DFT results

With DFT-r2SCAN, we obtain for La2Au3ZnSn4 (P-4m2, #115) a ⟨ε2^inter⟩ (800–2500 nm) of 29.
Calculations on Ag2Au9Ge (P4/mmm) with DFT-r2SCAN yield a ⟨ε2^inter⟩ (800–2500 nm) of 55.
With DFT-r2SCAN, we obtain for VCr2Mn (I4/mmm, #139) a ⟨ε2^inter⟩ (800–2500 nm) of 22.
Calculations on HoIrGe (Pnma) with DFT-r2SCAN yield a ⟨ε2^inter⟩ (800–2500 nm) of 23.
With DFT-r2SCAN, we obtain for YZr2B6 (P6/mmm) a ⟨ε2^inter⟩ (800–2500 nm) of 8.3.
With DFT-r2SCAN, we obtain for FeCuZn (I4mm) a ⟨ε2^inter⟩ (800–2500 nm) of 27.
With DFT-r2SCAN, we obtain for TiNi2Zn (P4/mmm, #123) a ⟨ε2^inter⟩ (800–2500 nm) of 26.
With DFT-r2SCAN, we obtain for Au5Zn2Al (Pbam, #55) a ⟨ε2^inter⟩ (800–2500 nm) of 27.